Ti2TaOs (space group P4/mmm) by MACE-MPA-0 (machine-learned potential) (remark: without LO-TO splitting) => highest optical phonon frequency at Γ 308 1/cm
Mo3Al2GaSb3 (space group Fmm2) by vdW-DF => average volume per atom 18.5 A^3/atom
Mg3Cu4Ge2 (space group P-62m) by r2SCAN meta-GGA => R(450 nm) 52 %, R(550 nm) 67 %, R(633 nm) 65 %, R(650 nm) 65 %
Y4SnGe2 (space group I-42d) by r2SCAN meta-GGA => total solar absorptance of an opaque surface 51 %, VLT (10 nm film) 31 %, hyperbolic bandwidth 0.00 eV, average interband ε₂ between 800 and 2500 nm 25
InAl5P6 (space group C222) by r2SCAN meta-GGA => density ρ 2.828 g/cm³, avg. NN distance rNN 2.386 Å, cell parameter a 5.547 Å, b-axis length 16.63 Å, lattice parameter c 5.546 Å, average distance from the P site to its 4 nearest neighbors 2.403 Å
SiC2N4 (100)/TaON (11-1) by r²SCAN+rVV10 => minimum interfacial distance 1.63 Å
zinc-blende indium arsenide (space group F-43m), on the r2SCAN+rVV10 structure by HSE06 hybrid DFT => theoretical bandgap 0.42 eV; vs experiment: band gap 0.35 eV (bulk)
Mo6Ni3IrN2 (space group P21), 193Ir Mössbauer spectrum by r2SCAN meta-GGA => Ir isomer shift relative to Ir metal 1.24 mm/s
ZrRu2Si (space group Fm-3m), -2% uniaxial strain along [001] by vdW-DF-cx => elastic strain energy 6.633 meV atom⁻¹, uniaxial stress σ (positive in tension) -7.314 GPa
KEr(NH2)4 (space group C2/c) by r2SCAN meta-GGA (remark: 4f levels left out) => formation energy relative to the convex hull 0.0 meV atom⁻¹, density ρ 2.99 g/cm³
zinc tantalate (space group P42/mnm) by MACE-MPA-0 (machine-learned potential) => elastic tensor component C44 75.52 GPa, ν (Hill average) 0.301, isotropic aggregate VP 6.005 km/s, isotropic aggregate VS 3.206 km/s, Debye temperature ΘD from the average sound velocity 467.1 K
Mo2Si (space group P-31m) by DFT (PBEsol) => E_f 0.28 eV atom⁻¹
SrMnPF (space group P4/nmm) by r2SCAN meta-GGA => Curie–Weiss temperature -3110 K
Pt5GaP (space group P4/mmm) by r²SCAN+SOC (remark: The undoped crystal's own electrons and holes change the coefficient by 10 μV/K or more up to 10²⁰ per cm³ at 300 K, up to 10²¹ at 600 K and up to 10²¹ at 900 K, and the second set's often at heavier doping and lower temperature too. Those values, of which some even have their sign reversed, hang on the overlap, and on giving electrons and holes the same relaxation time. r2SCAN can close a real gap. HSE06 gives these bands no gap) => undoped a-axis Seebeck coefficient at 300 K 5 μV/K, undoped a-axis Seebeck coefficient at 600 K 7 μV/K, undoped a-axis Seebeck coefficient at 900 K 6 μV/K, thermoelectric power of the undoped crystal parallel to the c axis at 300 K -5 μV/K, thermoelectric power of the undoped crystal parallel to the c axis at 600 K -10 μV/K, thermoelectric power of the undoped crystal parallel to the c axis at 900 K -16 μV/K
CH7Ga3O (space group P-1), at 1.5 GPa by r²SCAN+D3(BJ) => average volume per atom 12.5 A^3/atom
ScAl3 on an AlN (0001) substrate by r2SCAN meta-GGA => specific interface energy γi 1.86 J m⁻²
half-Heusler HfIrSb (space group F-43m) by r2SCAN meta-GGA => maximum e33 over all directions 0.21 C/m², longitudinal piezoelectric d constant maximised over direction 1.3 pC/N, maximum shear piezoelectric charge constant 2.2 pC/N, magnitude of the hydrostatic piezoelectric strain constant 0.0 pC/N, maximum longitudinal piezoelectric voltage coefficient 7.2 mV m/N, (k_t²)_max 0.1 %
CdPbSSe (space group P-6m2), on the lattice of MgPbSSe by DFT-LDA => minimum optical phonon frequency ω_min at the Γ point (imaginary modes negative) 38.01 1/cm
ScFe4As12 (space group Im-3) by r2SCAN meta-GGA => distance between the nearest iron and arsenic atoms 2.34 Å, distance between the nearest scandium and arsenic atoms 3.08 Å
Li3AuS2 (space group Ibam) by r2SCAN meta-GGA => effective mass of electrons 0.43 m_0
Zr2V6Sb9 (space group P4/nmm) by r2SCAN meta-GGA => mean atoms-in-molecules (AIM) basin volume for Zr 15.7 Å3, mean atoms-in-molecules (AIM) basin volume for V 12.4 Å3, mean atoms-in-molecules (AIM) basin volume for Sb 27.5 Å3
Zr2TiGeO8 (space group C222) by TPSS (remark: doubtful: it includes the strain energy of another functional's geometry) => E_f -2.88 eV atom⁻¹
Co2FeAl (100)/Zn3P2 (001) by r²SCAN+rVV10 => minimum interfacial distance 2.21 Å, dipole-induced potential shift at the interface -0.07 eV
Zr5InBi3 (space group P63/mcm) by r²SCAN+rVV10 => width of the energy window where the principal components of Re ε differ in sign 0.00 eV, chroma in the L*a*b* color space 6, L* value 76, a* value 4, color coordinate b* 5, minimum principal-axis plasma energy ħω_p,min 2.19 eV
CuCo5O8 (space group R-3m) by HSE06 hybrid DFT => theoretical bandgap 1.93 eV
Tl2AsCl5 (space group I4mm) by r²SCAN+rVV10 => average net Bader charge per Tl atom 0.78 e, average net Bader charge per As atom 1.34 e, average net Bader charge per Cl atom -0.58 e
Gd3AlO6 (space group Cmc21), (221) facet by r²SCAN+rVV10 (remark: may be polar) => surface formation energy 1.44 J m⁻²
PtAu5Zn6 (space group Immm) by r2SCAN meta-GGA => modulus of elasticity in shear 19.5 GPa, Young modulus 55.9 GPa, lateral contraction ratio ν 0.43, density ρ 14.1 g/cm³, B 140 GPa, universal anisotropy index A^U 27
U2O3Cl4 (space group C2/m) by r²SCAN+rVV10 shifted to the HSE06 gap => principal index of refraction at λ = 589 nm with vibration direction 41° from c 1.93, n (E ∥ b, λ = 589 nm) 1.99, refractive index for 589 nm light polarised at an angle of 11° to the a-axis 2.08
ordered VW0.2Mo0.8 (space group P4/mmm) by r2SCAN meta-GGA => hyperbolic bandwidth 0.00 eV, average interband ε₂ between 800 and 2500 nm 32
Hf2MnAl3 (space group R-3m) by r2SCAN meta-GGA => average volume per atom 16.9 A^3/atom
SrZrGe2O7 (space group C2), at 600 K by r2SCAN meta-GGA => frequency below which phonons contribute 50% of κL 91 1/cm, frequency below which phonons contribute 90% of κL 330 1/cm